DFT results

| compound | symmetry | theory | result |
|---|---|---|---|
| RhRu<sub>2</sub>Al<sub>3</sub> | P4/mmm | r²SCAN-L | cell volume 80.19 Å³; number of formula units Z 1 |
| CaAuHg<sub>3</sub> | I4mm | PBEsol | cell volume (Z = 2) 239.0 Å³ |
| CuBiSe2 | P3m1 | PBEsol | cell volume 104.2 Å³; number of formula units Z 1 |
| CoAlB | I-4m2 | r2SCAN | cell volume 230.4 Å³; number of formula units Z 8 |
| metallic silver | - | LDA | cell volume (4 atoms) 64.23 Å³ |
| Mn2CrTe3 | P63/mcm | r²SCAN+rVV10 | cell volume 284.3 Å³; number of atoms in the cell 12 |
| Cd<sub>2</sub>AsSe<sub>4</sub>F | P1 | r²SCAN+rVV10 | cell volume 2020 Å³; number of formula units Z 10 |
| TeSe<sub>2</sub> | C2/m | optB88-vdW | cell volume 172.3 Å³; number of atoms in the cell 6; volume per atom 28.72 Å³ |
| C15 CsBi<sub>2</sub> | - | vdW-DF2 | cell volume 1046 Å³; number of formula units Z 8 |
| HfTaAg | P4/nmm | r2SCAN | cell volume 112.9 Å³; number of formula units Z 2; volume per atom 18.82 Å³ |
| CaBi2ZrO6 | R-3 | MACE-MPA-0 (machine-learned potential) | cell volume (hexagonal axes) 477.4 Å³; number of formula units Z 3 |
| Sr<sub>2</sub>STe | P4/nmm | HSE06 | cell volume 293.7 Å³; number of formula units Z 2; volume per atom 36.72 Å³ |
| double perovskite Ba<sub>2</sub>ScSbO<sub>6</sub> | - | PBE | cell volume (Z = 4) 569.6 Å³ |
| Sr3CaIr2Au2In8 | Cm | HSE06 | cell volume 786.9 Å³; number of formula units Z 2 |
| Hf<sub>2</sub>CSe | R-3m | r²SCAN-L | cell volume (hexagonal axes, Z = 3) 193.0 Å³; volume per atom 16.08 Å³ |
| Ag2ZnGeS4 | #7 | BEEF-vdW | cell volume 363.5 Å³; number of formula units Z 2; volume per atom 22.72 Å³ |
| LaNi<sub>5</sub>Ge<sub>3</sub> | Cmcm | r2SCAN | cell volume (Z = 4) 534.6 Å³ |
| CsCuSnAs2 | I-4m2 | r²SCAN+rVV10 | cell volume (10 atoms) 264.7 Å³; volume per atom 26.47 Å³ |
| Ce<sub>5</sub>Zr<sub>2</sub>O<sub>12</sub> | C2/m | r²SCAN+U | cell volume 581.0 Å³; number of atoms in the cell 38 |
| GaAl<sub>3</sub>As<sub>3</sub>Sb | Ima2 | GFN1-xTB (tight binding) | cell volume 743.1 Å³; number of formula units Z 4; volume per atom 23.22 Å³ |
| FeNi<sub>2</sub>HgN | P4/mmm | OFR2 | cell volume (5 atoms) 57.46 Å³ |
| InSe<sub>3</sub> | P1 | r²SCAN+rVV10 | cell volume (8 atoms) 231.2 Å³ |
| Ca<sub>2</sub>Pd<sub>7</sub>ZnP<sub>3</sub> | I-4m2 | r2SCAN | cell volume (26 atoms) 434.2 Å³; volume per atom 16.70 Å³ |
| Zn3Hg3Se2S4 | Cm | r2SCAN | cell volume 568.6 Å³; number of atoms in the cell 24 |